Within HSE06 + spin-orbit coupling, holes in AgP2 (P21/c) is found to have a maximum power factor per unit relaxation time (PF/τ) at 300 K of 7.5 ×10¹⁰ W/(m K² s), a maximum power factor per unit relaxation time (PF/τ) at 600 K of 25 ×10¹⁰ W/(m K² s) and a maximum power factor per unit relaxation time (PF/τ) at 900 K of 45 ×10¹⁰ W/(m K² s). Within DFT (r2SCAN), La2Zn5In (Cmcm) is found to have a real part of the relative permittivity at 633 nm of -2.1 and an imaginary part of the relative permittivity at 633 nm of 20. SrRhAgGe (strontium rhodium silver germanide) (P4/nmm) was studied in DFT (r2SCAN), where its 4d orbital population per Rh atom (occupied states) equals 8.4, its normalized first moment of the occupied Rh 4d projected density of states about E_F equals -3.00 eV, its 4d orbital population per Ag atom (occupied states) equals 9.9, its normalized first moment of the occupied Ag 4d projected density of states about E_F equals -4.84 eV, its 4s orbital population per Ge atom (occupied states) equals 1.5 and its normalized first moment of the occupied Ge 4s projected density of states about E_F equals -8.99 eV. Fr₂Ag₂ZrSe₄ (francium silver zirconium selenide) (C222) (temperature: 300 K) was studied in r²SCAN+rVV10, where its cutoff frequency for 50% of the phonon heat transport equals 25 1/cm and its cutoff frequency for 90% of the phonon heat transport equals 78 1/cm. Within DFT (r2SCAN), Ba3In2Sn2 (C2/m) is found to have a plasma frequency of 2.13 eV, a root mean square (RMS) electron velocity on the Fermi surface of 3.56 ×10⁵ m/s, a ρ_0 × λ of 40.6 ×10⁻¹⁶ Ω m², an ω_p,min of 1.37 eV, a maximum plasma frequency of 2.64 eV and a product of resistivity and electron mean free path along the most favourable axis of 28.9 ×10⁻¹⁶ Ω m². BaPdAs (barium palladium arsenide) (P6̄m2) was studied in DFT (r2SCAN), where its resistivity ρ_a at T = 300 K equals 22 μΩ-cm and its c-axis resistivity at 300 K equals 410 μΩ-cm. Within r²SCAN+rVV10, K₂AgI₃ (potassium silver iodide) (Pnma) is found to have a 3p orbital population per K atom (occupied states) of 6.0, an occupied K 3p band center relative to the valence band maximum of -13.03 eV, a 4d orbital population per Ag atom (occupied states) of 10, an occupied Ag 4d band center relative to the valence band maximum of -2.61 eV, a 5p orbital population per I atom (occupied states) of 5.6 and an occupied I 5p band center relative to the valence band maximum of -1.44 eV. K₃Tb(PO₄)₂ (P2₁/m) was studied in DFT (r2SCAN), where its hole effective mass m_h* at 4° from [100] equals 7.4 m0, its b-axis hole mass m_h,b equals 10 m0 and its hole effective mass at 4° from the c* axis equals 17 m0.